{"compound": "gallium(III) telluride", "space_group": "Imm2, #44", "method": "HSE06 + spin-orbit coupling", "intrinsic Seebeck coefficient at 600 K [uV/K]": -254, "intrinsic Seebeck coefficient at 900 K [uV/K]": -201}
{"compound": "barium zirconium borate(01-12)", "space_group": "R-3c, #167", "system": "outermost layer O, subsurface a half layer of Ba and B, from the bulk band edges", "method": "HSE06", "surface ionisation energy [eV]": 7.16}
{"compound": "Ti2Ru3Ga(10-10)", "space_group": "P-3m1, #164", "system": "film 11.1 angstroms in thickness", "method": "r2SCAN", "average nearest-neighbor distance [angstrom]": 2.554, "slab thickness d between the centres of the outermost atoms [angstrom]": 9.800, "closest atom–atom distance [angstrom]": 2.503}
{"compound": "Cu2MgRh4S8", "space_group": "R-3m, #166", "method": "r²SCAN + spin-orbit coupling", "remark": "The undoped crystal's own electrons and holes change the coefficient by 10 μV/K or more up to 10¹⁸ per cm³ at 300 K, up to 10²⁰ at 600 K and up to 10²¹ at 900 K, and the second set's often at heavier doping and lower temperature too. Those values, of which some even have their sign reversed, hang on the gap, and on giving electrons and holes the same relaxation time. r2SCAN usually makes a gap too narrow. HSE06 gives these bands a gap of 0.98 eV", "intrinsic Seebeck coefficient at room temperature [uV/K]": -315, "intrinsic Seebeck coefficient at 600 K [uV/K]": -213, "intrinsic Seebeck coefficient at 900 K [uV/K]": -174}